DFT results

DFT-PBEsol predicts that Sr$_{3}$La$_{3}$AlGa$_{2}$Si$_{3}$ [C2, #5] has a conventional cell volume (Z = 2) of 651.3 Å³.
DFT-r2SCAN gives La$_{2}$Be$_{2}$O$_{5}$ (lanthanum beryllate) [Ima2, #46] a conventional cell volume (Z = 4) of 407.2 Å³ and a volume per atom of 11.31 Å³.
HSE06+D3(BJ) gives LuFBr$_{2}$ [Immm, #71] a conventional cell volume of 213.4 Å³ and a number of formula units Z of 2.
DFT-r2SCAN gives Li6CaBr8 [Fm-3m] a conventional cell volume (60 atoms) of 1383 Å³.
DFT-PBEsol predicts that HfTiMnCo [P4mm] has a conventional cell volume (4 atoms) of 55.28 Å³ and a volume per atom of 13.82 Å³.
PET-OMat-S (machine-learned potential) predicts that Na$_{3}$ZnYSe$_{4}$ [P-43m, #215] has a conventional cell volume of 256.7 Å³ and a number of formula units Z of 1.
vdW-DF3-opt2 predicts that Hf$_{2}$PdSb$_{3}$ [P-4m2, #115] has a conventional cell volume of 131.3 Å³, a number of atoms in the cell of 6 and a volume per atom of 21.88 Å³.
PBE+D3 gives CdHgSbF [P-6m2, #187] a conventional cell volume of 109.6 Å³, a number of atoms in the cell of 4 and a volume per atom of 27.39 Å³.
DFT-r2SCAN predicts that Mg$_{2}$Ni$_{3}$Ga [P6$_{3}$/mmc, #194] has a conventional cell volume of 161.8 Å³ and a number of atoms in the cell of 12.
SCAN+rVV10 gives KAlTe2 [Immm] a conventional cell volume of 611.1 Å³ and a number of atoms in the cell of 16.
PET-OMat-S+D3(BJ) (machine-learned potential) predicts that GaAl$_{2}$As$_{3}$ [P3m1, #156] has a conventional cell volume (Z = 1) of 136.9 Å³.
DFT-PBEsol predicts that CsKPdI2Cl2 [P2/m] has a conventional cell volume of 251.7 Å³ and a number of formula units Z of 1.